Simulation summary

According to r²SCAN+U, Ba3Ni2O4(PO4)2 (P-3m1) has a cell volume (76 atoms) of 1032 Å³. At the PBEsol level, NbPt (P6_3/mmc) shows a unit cell volume (4 atoms) of 74.48 Å³ and a volume per atom of 18.62 Å³. At the MACE-MPA-0+D3(BJ) (machine-learned potential) level, Ga2TeSe (P-6m2) shows a cell volume (8 atoms) of 213.3 Å³. According to r²SCAN, YPt2Zn2 (I4/mmm) has a conventional cell volume (Z = 2) of 180.5 Å³. According to PBEsol, GaBiS2 (P2/c) has a conventional cell volume of 177.5 Å³ and a number of formula units Z of 2. At the PET-OMat-S (machine-learned potential) level, CsAuSe3 (C2/c) shows a conventional cell volume (20 atoms) of 694.8 Å³ and a volume per atom of 34.74 Å³. According to MACE-MPA-0 (machine-learned potential), WTa2 (P-1) has a unit-cell volume of 104.5 Å³ and a number of formula units Z of 2. According to PBEsol, Zr5Ge3O16 (P-4) has a unit cell volume of 255.1 Å³ and a number of atoms in the cell of 24. At the PBEsol level, hexagonal ZrP (P63/mmc) shows a unit cell volume (8 atoms) of 144.7 Å³. At the PBEsol level, zinc-blende beryllium telluride shows a volume of the unit cell (8 atoms) of 176.1 Å³. According to MACE-MPA-0 (machine-learned potential), Mn5In2Al (I4/mmm) (remark: doubtful: it relaxed to a cell whose proportions differ from the given one's by over 8%) has a unit-cell volume (16 atoms) of 239.9 Å³. At the r²SCAN level, Ag3Pd3GaO8 (C2/m) shows a cell volume of 412.8 Å³, a number of atoms in the cell of 30 and a volume per atom of 13.76 Å³.